Computed values

SrPo (space group Fm-3m) | GGA-PBE | crystallographic density Dx 6.05 g cm⁻³ | cohesive energy of the solid 3.49 eV per atom; vs experimental value: density 6.3 g/cm³ (halite type)
Rb2Ga12Se13 (space group No. 38) | r2SCAN+rVV10 | crystallographic density Dx 4.75 g cm⁻³ | energy above the convex hull of competing phases 89 meV atom⁻¹ | cohesive energy of the solid 3.41 eV per atom
Cr2ZrWO8 (space group No. 3) | r²SCAN | crystallographic density Dx 6.49 g cm⁻³ | energy above the convex hull of competing phases 51 meV atom⁻¹ | cohesive energy of the solid 6.29 eV per atom
Ac2SnTe4Se3 (space group No. 38) | r2SCAN+rVV10 | crystallographic density Dx 7.08 g cm⁻³ | energy above the convex hull of competing phases 47 meV atom⁻¹ | cohesive energy of the solid 4.15 eV per atom | density of states at the Fermi level 0.18 per eV per atom